Calculated properties

According to CHGNet 0.3.0 (machine-learned potential), β-MgAgSb has a lowest optical phonon at the zone centre (negative if imaginary) of 42.92 cm⁻¹.

According to DFT-r2SCAN, YZrSn4 [F-43m] has a lowest optical phonon at the zone centre (negative if imaginary) of -65.30 cm⁻¹.

At the DFT-PBEsol level, GeSiC2 [R3m] shows a lowest optical phonon at the zone centre (negative if imaginary) of 163.5 cm⁻¹, a mean lattice thermal conductivity at 300 K of 178.3 W/(m K), a lattice thermal conductivity along the c axis at 300 K of 128.2 W/(m K) and a mean lattice thermal conductivity at 300 K with a single isotope of each element of 229.3 W/(m K).

At the PET-OMat-S (machine-learned potential) level, YLi₂Sn₂ [P4/nmm, tetragonal] shows a lowest optical phonon at the zone centre (negative if imaginary) of 57.47 cm⁻¹.

At the optB86b-vdW level, Co₃Ga [Fm3̄m, cubic] (remark: doubtful: the run may have ended in a false, metastable or unconverged electronic or spin state) shows a lowest optical phonon at the zone centre (negative if imaginary) of 159.9 cm⁻¹.

At the DFT-r2SCAN level, MgHfN₂ [Pnma, orthorhombic] shows a lowest optical phonon at the zone centre (negative if imaginary) of 84.28 cm⁻¹, a mean lattice thermal conductivity at 300 K of 25.45 W/(m K) and a mean lattice thermal conductivity at 300 K with a single isotope of each element of 25.89 W/(m K).

At the PET-OMat-S (machine-learned potential) level, InGeSb₂ [R3̄m, rhombohedral] shows a lowest optical phonon at the zone centre (negative if imaginary) of 70.61 cm⁻¹.

According to DFT-PBEsol, In3NAs2 [P3m1] (+2% biaxial strain in the (10-10) plane) has a lowest optical phonon at the zone centre (negative if imaginary) of 36.51 cm⁻¹.